r²SCAN gives Hf₅Ta₂TlPbB₁₀ (P3m1, trigonal) a net magnetic moment of 0.00 μB/formula unit. r²SCAN gives FeMoI₅ (Cmme, orthorhombic) (remark: the magnetic order is undecided) a total magnetic moment of 0.00 μB/formula unit. PBEsol gives Tl3VO4 (Imm2) a total magnetic moment of 0.00 μB per formula unit. r²SCAN gives ScZrCN (P4/nmm, tetragonal) a magnetic moment of 0.00 μB per formula unit. r2SCAN+rVV10 predicts that Rb3Np3ZrSe8 (R-3m) has a net magnetic moment of 12.0 μB per formula unit. r2SCAN+rVV10 gives La₂BiTe (R3̄m, rhombohedral) a magnetic moment per formula unit of 0.00 μB. r2SCAN+U gives Sr₈YV₃O₁₆ (P4/m, tetragonal) a total spin moment per formula unit of 0.00 μB. r²SCAN predicts that Nb₂TiVO₈ (Pmmm, orthorhombic) (remark: another spin order may be lower) has a total magnetic moment of 2.75 μB per formula unit. r2SCAN+rVV10 predicts that MnV₄Te₄ (Cm, monoclinic) has a magnetic moment of 1.00 μB/formula unit. r²SCAN predicts that PrMg₂PdZn₂ (Amm2, orthorhombic) (remark: 4f moments left out) has a net magnetic moment of 0.00 μB per formula unit. r2SCAN+U gives V₂O₅ (P4̄m2, tetragonal) a magnetic moment of 0.00 μB/formula unit. r²SCAN gives VCuSi₂ (P6₃/mmc, hexagonal) a net moment of 0.00 μB/formula unit. r²SCAN predicts that HgBe₂Te₃ (Imm2, orthorhombic) has a total magnetic moment per formula unit of 0.00 μB. r²SCAN predicts that LiAgNiF₄ (P4₁22, tetragonal) (remark: another spin order may be lower) has a magnetic moment of 2.00 μB per formula unit. PBEsol gives Co6PtNi (P4/mmm) (remark: another spin order may be lower) a magnetic moment per formula unit of 11.10 μB. r²SCAN gives HfGeSe (P4/nmm, tetragonal) a net magnetic moment of 0.00 μB/formula unit.